BaFe₂Al₉ (space group P6/mmm, #191), (0001) surface, top layer half a layer of Al, then BaFe₂Al₃ | DFT (r2SCAN) | moment within spheres of topmost atoms (Fe): 1.18 μB
iron(III) iodate (space group P6₃, #173), (10-10) surface, top layer O, then O, I and O | DFT (r2SCAN) | moment within spheres of topmost atoms (Fe): 3.74 μB
CoGa₄ (space group Im-3m, #229), (3 1 0) surface, top layer half a layer of CoGa₂, then 2 Ga | DFT (r2SCAN) | moment within spheres of topmost atoms (Co): 0.14 μB
Sr₂Pb₂EuCu₃O₈ (space group P4/mmm, #123), (0 0 1) surface, top layer half a layer of Cu, then PbO | DFT (r2SCAN) | moment within spheres of topmost atoms (Cu): 0.00 μB | moment within spheres of topmost atoms (Eu): 6.06 μB
VFeP (space group Pnma), (210) surface, ending in P over V | DFT (r2SCAN) | moment within spheres of topmost atoms (V): 0.95 μB
CaCrF₅ (space group C2/c, #15), (0 0 1) surface, top layer half a layer of CaF, then F | r2SCAN+U | moment within spheres of topmost atoms (Cr): 2.30 μB
ScFe₆Ge₄ (space group R-3m, #166), (01-12) surface, top layer Ge, then 2 Fe | DFT (r2SCAN) | moment within spheres of topmost atoms (Fe): 2.86 μB
tetragonal Rh₂MnSb, (1 0 1) surface, top layer half a layer of Sb, then Rh | DFT (r2SCAN) | moment within spheres of topmost atoms (Mn): 4.05 μB
RbMnP2O7 (space group P21/c), (110) surface, ending in O over half a plane of Rb2O2 and Rb | r2SCAN+U | moment within spheres of topmost atoms (Mn): 3.31 μB
ZnInCrS4 (space group Imma), (110) surface, ending in half a plane of Zn over S | DFT (r2SCAN) | moment within spheres of topmost atoms (Cr): 2.70 μB
MnVO₄ (space group Imma, #74), (1 1 2) surface, top layer half a layer of O, then half a layer of Mn, half a layer of O and O | r2SCAN+U | moment within spheres of topmost atoms (Mn): 3.14 μB
cerium diantimonide (space group Cmce, #64), (1 1 1) surface, top layer Sb, then Sb and Sb | r2SCAN+rVV10 | moment within spheres of topmost atoms (Ce): 0.99 μB